Computed values

| Crystal | Symmetry | Functional | Remark | Result |
|---|---|---|---|---|
| CoPd | R-3m, No. 166 | r²SCAN | - | total magnetic moment per formula unit 2.2 μB |
| Ca16Al23SbO52 | I-4, No. 82 | r²SCAN | - | magnetic moment 0.00 μB/formula unit |
| Ca4Sn4O11 | P1, No. 1 | r²SCAN | - | total magnetic moment per formula unit 0.00 μB |
| rhombohedral praseodymium orthoaluminate | - | r²SCAN | other calculations of this phase find no net moment | total spin moment per formula unit 2.0 μB |
| Ni8Ir | I4/mmm, No. 139 | r²SCAN | - | total magnetic moment 7.23 μB per formula unit |
| C15 ZrZn2 | - | RPBE | - | total magnetic moment 0.95 μB per formula unit |
| Bi3AsTe6 | R3m | r2SCAN+D4 | - | net magnetic moment 0.00 μB/formula unit |
| BaY2In2 | P4/mbm, No. 127 | r²SCAN | - | total spin moment per formula unit 0.56 μB |
| KCuGaF6 | P4mm, No. 99 | r²SCAN | - | net magnetic moment 0.00 μB per formula unit |
| RbBr3 | I4/mcm | r²SCAN | - | magnetic moment 0.00 μB/formula unit |
| Ag2CuSbO4 | P-1, No. 2 | r2SCAN+rVV10 | - | total magnetic moment 0.00 μB per formula unit |
| LuThTaO6 | Cm | r2SCANh | - | magnetic moment per formula unit 0.00 μB |